Calculated properties

| formula | symmetry | case | method | remark | formation energy with Fermi level in mid gap [eV] |
|---|---|---|---|---|---|
| orthorhombic CuInHfS4 (copper indium hafnium sulfide) | #74 | Mg(In) defect, Δμ at the growth limit of lowest defect ΔH_f | r2SCAN with HSE06 band edges | - | 0.14 |
| tetragonal Cd2GeSiAs4 | #82 | Va(Ge) defect, Δμ at the growth limit of lowest defect ΔH_f | r2SCAN+rVV10 with HSE06 band edges | further charges may be stable | 1.88 |
| tetragonal Al2AsP | #115 | Si(Al) defect, Δμ at the growth limit of lowest defect ΔH_f | r2SCAN with HSE06 band edges | - | 0.06 |
| triclinic La4Zr3O12 (lanthanum zirconium oxide) | #1 | O(i) defect, Δμ at the growth limit of lowest defect ΔH_f | r2SCAN with HSE06 band edges | further charges may be stable | -0.93 |
| tetragonal Ga2AlSb3 (gallium aluminum antimonide) | #119 | Si(Ga) defect, Δμ at the growth limit of lowest defect ΔH_f | r2SCAN+rVV10 with HSE06 band edges | - | 0.88 |
| orthorhombic AuAsS | #29 | P(S) defect, Δμ at the growth limit of lowest defect ΔH_f | r2SCAN+rVV10 with HSE06 band edges | - | 0.66 |
| hexagonal MgCN2 (magnesium cyanamide) | #194 | Li(Mg) defect, Δμ at the growth limit of lowest defect ΔH_f | r2SCAN with HSE06 band edges | further charges may be stable | 0.95 |
| orthorhombic Sr2Bi2O7 (strontium bismuth oxide) | #74 | Sn(Bi) defect, Wyckoff position 4d (0.25, 0.25, 0.75), chemical potentials set by the host's decomposition products | r2SCAN with HSE06 band edges | - | 1.43 |